Compound	Symmetry	Functional	Linear specific heat coefficient γ [mJ/(mol K²)]
SrRuSi3	I4mm	PBEsol+DMFT	5.125